Compound; Symmetry; Case; Method; Result; observed
Cs2PdS2; Immm, #71; -; CAM-B3LYP; calculated minimum direct band gap 5.819 eV; -
CdAt2; R-3m, #166; freestanding sheet, 4 ML; DFT-LDA; calculated minimum direct band gap 1.448 eV; -
PtIn2GeO6; R3, #146; +2.4% uniaxial strain parallel to [0001]; HISS+SOC; "calculated minimum direct band gap 1.188 eV; σ (uniaxial, tension positive) 8.687 GPa"; -
In3Al2Sb5 (100) surface; I-4m2, #119; 4.5 Å thin film; r2SCAN+D3(BJ); calculated minimum direct band gap 1.306 eV; -
Be3Zn3S5Se; P3m1, #156; (0001) biaxial strain, ε = +2%; r2SCAN meta-GGA; calculated minimum direct band gap 2.940 eV; -
CaZrPbO5; P-1, #2; -; r2SCAN+rVV10; calculated minimum direct band gap 2.148 eV; -
CsRbP2O5; P1, #1; -; DD-r2SCANH; calculated minimum direct band gap 8.092 eV; -
C5FeO5; C2/c, #15; pressurized to 4.5 GPa; DD-r2SCANH; calculated minimum direct band gap 6.224 eV; -
Sc2Se2Te; Immm, #71; (100) biaxial strain, ε = +1%; GW (G0W0@r2SCAN); calculated minimum direct band gap 2.508 eV; -
Bi2GeO5; Cmc2_1, #36; -1.2% uniaxial strain parallel to [010]; GAM; calculated minimum direct band gap 2.803 eV; Bi2GeO5 (orthorhombic, Cmc21): optical gap 3.35 eV (powder, nanostructure, from absorption edge near 370 nm, nanosheet microflowers, UV-vis diffuse reflectance)
KSnP; P63mc; -; DFT-LDA; calculated minimum direct band gap 0.937 eV; -
Rb2HgTe; Fm-3m; on the lattice of K2HgTe; DSH; calculated minimum direct band gap 2.987 eV; -